First-principles data

When monoclinic Mg2Zn2Se3Te [Cm] is calculated with hybrid DFT (HSE06), the maximum zone-centre vibrational frequency of the computational cell is 306.2 cm⁻¹ and the mixing energy relative to Zn4Se3Te and Mg4Se3Te in the Cm structure is 32.57 meV/atom.

We ran PET-MAD-S 1.6 (machine-learned potential) on cubic ZrO2 and found that its maximum zone-centre vibrational frequency of the computational cell is 689.5 cm⁻¹.

When trigonal ZnSiCS [P3m1] is calculated with DFT-PBEsol, the maximum zone-centre vibrational frequency of the computational cell is 699.1 cm⁻¹.

When orthorhombic ordered Si0.5Ge0.5 [Imm2] is calculated with DFT (r2SCAN), the maximum zone-centre vibrational frequency of the computational cell is 472.1 cm⁻¹.

We ran DFT (r2SCAN) on Mg2Cd3S5 [Imm2] and found that its maximum zone-centre vibrational frequency of the computational cell is 354.6 cm⁻¹.

We ran DFT-PBEsol on ScAlF6 [R-3] and found that its maximum zone-centre vibrational frequency of the computational cell is 676.3 cm⁻¹ and its mixing energy relative to AlF3 and ScF3 in the R-3c structure is -5.992 meV/atom.

When LaYTe2F2 [P2/m] is calculated with CAM-B3LYP+SOC, the maximum zone-centre vibrational frequency of the computational cell is 412.1 cm⁻¹.

When rhombohedral NiO [R-3m] (ε_[11-20] = -0.75%, uniaxial) is calculated with hybrid DFT (HSE06), the maximum zone-centre vibrational frequency of the computational cell is 557.4 cm⁻¹, the highest spin magnetic moment among all atomic sites is 1.700 μ_B, the strain energy per atom is 0.463 meV/atom and the uniaxial tensile stress (negative in compression) is -2.079 GPa. In experiments on unstrained NiO (rhombohedral, R-3m), the ordered moment is 2 μB (for Ni, neutron diffraction).

When orthorhombic Gd3PdRh5In3 [Imm2] is calculated with PET-OMat-S (machine-learned potential), the maximum zone-centre vibrational frequency of the computational cell is 158.7 cm⁻¹.

When monoclinic RbK3AuICl2 [Pm] is calculated with DFT (r2SCAN), the maximum zone-centre vibrational frequency of the computational cell is 146.3 cm⁻¹ and the mixing energy relative to Rb4AuICl2 and K4AuICl2 in the P2/m structure is 4.653 meV/atom.